First-principles data

HSE06 predicts that Al$_{2}$GaBP$_{4}$ (R3m, #160) has an E$_{f}$ of -0.41 eV per atom.
HSE06+D3 gives half-Heusler BiPdGd an E$_{f}$ of -1.17 eV per atom.
r2SCAN+rVV10 predicts that CdTe2 (R-3m) has an E$_{f}$ of -0.18 eV per atom.
r2SCAN predicts that Ba₂N₃Pu (Cmcm) has an E$_{f}$ of -1.01 eV per atom.
r2SCAN+U+rVV10 predicts that CsTl$_{2}$MoCl$_{8}$ (cesium thallium molybdenum chloride) (P2/m, #10) has an E$_{f}$ of -1.24 eV per atom.
r2SCAN predicts that Sc$_{2}$Mn$_{3}$Cu$_{9}$As$_{7}$ (scandium manganese copper arsenide) (P-6, #174) has an E$_{f}$ of -0.38 eV per atom.
r2SCAN predicts that CoHf$_{3}$S$_{6}$ (cobalt hafnium sulfide) (R-3, #148) has an E$_{f}$ of -1.57 eV per atom.
r2SCAN predicts that the Ba-Mg-Bi compound BaMg$_{2}$Bi$_{2}$ (P-3m1, #164) has an E$_{f}$ of -0.80 eV per atom.
PBE gives AlVTe2O8 (P21/c) an E$_{f}$ of -1.80 eV per atom.
PBEsol predicts that Si2H4O2SSe (Pc) (remark: doubtful: it includes the strain energy of another functional's geometry) has an E$_{f}$ of -0.44 eV per atom.
r2SCAN gives the Mn-Co-Al compound MnCoAl$_{5}$ (P4/mmm, #123) an E$_{f}$ of -0.28 eV per atom.
r2SCAN predicts that Ti6V7 (R-3m) has an E$_{f}$ of 0.11 eV per atom.
r2SCAN gives KLi6AsO6 (R-3m) an E$_{f}$ of -1.98 eV per atom.
LDA predicts that Cd2SnPbPSb3 (P1) (remark: doubtful: it includes the strain energy of another functional's geometry) has an E$_{f}$ of 0.07 eV per atom.
r2SCAN+rVV10 predicts that GdIn13Se21 (P3) has an E$_{f}$ of -0.77 eV per atom.
LDA predicts that the Cu-In-Bi compound Cu$_{3}$In$_{2}$Bi (Amm2, #38) (remark: doubtful: it includes the strain energy of another functional's geometry) has an E$_{f}$ of 0.18 eV per atom.
r2SCAN predicts that Bi$_{2}$PtO$_{4}$ (bismuth platinum oxide) (P4/ncc, #130) has an E$_{f}$ of -1.05 eV per atom.
r2SCAN gives FeCo$_{2}$Si$_{6}$ (iron cobalt silicide) (Cmcm, #63) an E$_{f}$ of -0.32 eV per atom.
SevenNet-l3i5 (machine-learned potential) predicts that the Cu-Au-Pd compound Cu$_{3}$AuPd$_{6}$ (C2, #5) has an E$_{f}$ of -0.09 eV per atom.
HSE06 gives the V-Ru compound V$_{5}$Ru (Cmmm, #65) an E$_{f}$ of -0.31 eV per atom.
PBEsol gives Na$_{2}$LiTiCl$_{6}$ (sodium lithium titanium chloride) (P-3m1, #164) an E$_{f}$ of -1.71 eV per atom.
r2SCAN gives Rh$_{2}$Ni$_{2}$Zr$_{2}$HfAs$_{4}$ (Pm, #6) an E$_{f}$ of -0.88 eV per atom.
r2SCANh gives Ag$_{23}$SbBAs$_{7}$S$_{32}$ (Cm, #8) an E$_{f}$ of -0.18 eV per atom.
SevenNet-0+D3(BJ) (machine-learned potential) gives Sr6SnGeNF (F-43m) an E$_{f}$ of -1.18 eV per atom.
rev-vdW-DF2 gives ZrRuAuZn (Pmmm) an E$_{f}$ of -0.37 eV per atom.
SCAN gives In4GaAl3P8 (P-4m2) (remark: doubtful: it includes the strain energy of another functional's geometry) an E$_{f}$ of -0.49 eV per atom.
MACE-MPA-0 (machine-learned potential) predicts that CsYCdCl$_{6}$ (cesium yttrium cadmium chloride) (P312, #149) has an E$_{f}$ of -2.00 eV per atom.
r2SCAN+U gives Cu$_{4}$Te$_{5}$O$_{12}$Cl$_{4}$ (P4/n, #85) an E$_{f}$ of -1.03 eV per atom.
r2SCAN gives ScZr$_{4}$As$_{5}$ (scandium zirconium arsenide) (Immm, #71) an E$_{f}$ of -1.34 eV per atom.
r2SCAN+SOC predicts that SrLaNaSSe₂ (Cmcm) (remark: doubtful: it includes the strain energy of another functional's geometry) has an E$_{f}$ of -2.01 eV per atom.
r2SCAN gives Y$_{5}$GeAs$_{4}$ (I4/m, #87) an E$_{f}$ of -1.59 eV per atom.
PBEsol predicts that LaSb$_{2}$B$_{2}$N (I4/mmm, #139) has an E$_{f}$ of -0.11 eV per atom.